DFT results

- PbBiSbTe₄ (space group No. 119): GFN1-xTB (tight binding) conventional cell volume 436.7 Å³, number of atoms in the cell 14
- In₃GaP₂As₂ (space group No. 8): PET-OMAD-S (machine-learned potential) conventional cell volume 406.3 Å³, number of formula units Z 2
- La₂MnGeO₆ (space group No. 148): r2SCAN+U conventional cell volume (hexagonal axes, 30 atoms) 369.6 Å³
- BeAg₂PbTe₄ (space group No. 121): HSE06 hybrid DFT conventional cell volume 495.8 Å³, number of formula units Z 2
- ZnSb2 (space group Pna21): r2SCAN meta-GGA conventional cell volume 374.0 Å³, number of formula units Z 4
- In₅AlN₆ (space group No. 157): PET-MAD-S 1.6 (machine-learned potential) conventional cell volume (Z = 1) 174.7 Å³
- HInO₂ (space group No. 160): r2SCAN meta-GGA conventional cell volume (hexagonal axes, 12 atoms) 133.6 Å³
- Ti₂₉O₁₄N₂₁ (space group No. 148): r2SCAN meta-GGA conventional cell volume (hexagonal axes) 1941 Å³, number of atoms in the cell 192
- HfNiRh₂ (space group No. 123): r2SCAN meta-GGA conventional cell volume 57.40 Å³, number of formula units Z 1
- SrS₂O₆ (space group No. 146): rVV10 conventional cell volume (hexagonal axes) 506.3 Å³, number of formula units Z 3
- Sc₂MgSiC (space group No. 123): r2SCAN meta-GGA conventional cell volume 83.90 Å³, number of formula units Z 1, volume per atom 16.78 Å³
- MnRu₃Sn₈ (space group No. 89): DFT (PBEsol) conventional cell volume (Z = 1) 231.7 Å³
- GeSnO₃ (space group No. 221): SevenNet-0 (machine-learned potential) conventional cell volume (5 atoms) 66.72 Å³
- Ti4MoW3C4N4 (space group P3m1): MACE-MPA-0 (machine-learned potential) conventional cell volume 161.9 Å³, number of formula units Z 1
- W₂As₃ (space group No. 11): r2SCAN meta-GGA conventional cell volume (Z = 2) 180.8 Å³
- Bi₂InGaO₆ (space group No. 187): WC conventional cell volume 146.9 Å³, number of atoms in the cell 10, volume per atom 14.69 Å³